With r²SCAN+U+rVV10, we obtain for ScCrO₂Cl₂ [Pmm2] an exfoliation energy of 14.0 meV/Å², an exfoliation energy of 30 meV/atom, a layer step in vacuum level of 0.28 eV and a layer net moment of 3 μB per formula unit. With r²SCAN+rVV10, we obtain for AlPoI [P2₁/c] an exfoliation energy of 13.7 meV/Å², an exfoliation energy of 70 meV/atom, a layer ionisation energy of 6.08 eV and a layer electron affinity of 3.17 eV. With r²SCAN+rVV10, we obtain for GdBiO₂Br₂ [P4mm] an exfoliation energy of 21.3 meV/Å², an exfoliation energy of 54 meV/atom, a layer step in vacuum level of 0.83 eV and a layer thickness between outermost nuclei of 5.65 Å. With r²SCAN+rVV10, we obtain for Ca₃MgI₈ [R-3m] an exfoliation energy of 10.4 meV/Å², an exfoliation energy of 58 meV/atom, an exfoliation energy from a better stacking of 10.6 meV/Å² and a layer ionisation energy of 6.94 eV. With vdW-DF3-opt2, we obtain for Ga₂AlTe₃ [C2/m] an exfoliation energy of 16.6 meV/Å², a depth of a free layer's highest filled level below the vacuum's of 5.241 eV, a net moment of a free layer of 0 μB per nm², a calculated excess of a free layer's least direct gap over its band gap of 0.00 eV and a calculated excess of a free layer's band gap over the crystal's of 0.46 eV. Calculations on BS [P-3m1] with r²SCAN+rVV10 yield an exfoliation energy of 16.7 meV/Å², an exfoliation energy of 34 meV/atom, an exfoliation energy from a better stacking of 18.2 meV/Å² and a layer ionisation energy of 6.13 eV.